{"formula": "In1 Sn1 Te3", "sg": "C2/m, #12", "xc": "r2SCAN+rVV10", "isochoric heat capacity (50 K) [J/(mol K)]": 75.0, "isochoric heat capacity (100 K) [J/(mol K)]": 107.0, "isochoric heat capacity (200 K) [J/(mol K)]": 119.5, "isochoric heat capacity (298 K) [J/(mol K)]": 122.5, "isochoric heat capacity (600 K) [J/(mol K)]": 124.0, "isochoric heat capacity (1000 K) [J/(mol K)]": 124.5}